At the r²SCAN+rVV10 level, Ga<sub>3</sub>S<sub>4</sub> (P-1) shows a conventional cell volume (42 atoms) of 910.1 Å³. According to GGA-PBEsol, Ba2MgTe3 (P-6) has a volume of the conventional unit cell (Z = 1) of 299.2 Å³ and a volume per atom of 49.86 Å³. According to r²SCAN+rVV10, Na(H<sub>2</sub>)(SH) (Pmc2<sub>1</sub>) has a volume of the conventional unit cell of 187.6 Å³, a number of atoms in the cell of 10 and a volume per atom of 18.76 Å³. According to GGA-PBE, SrPb<sub>2</sub>F<sub>6</sub> (P-3m1) has a cell volume V of 160.5 Å³ and a number of formula units Z of 1.